Simulation summary

compound  symmetry  functional  result
LiLa₂AgO₂Se₂  P4̄m2  HSE06 hybrid DFT  calculated smallest direct gap 2.97 eV; calculated energy gap including spin-orbit interaction 2.88 eV
La₅Rh₃Se₂  P3̄m1  the RPA on formation and cohesion (on r²SCAN's orbitals)  ΔEf^RPA -1.19 eV atom⁻¹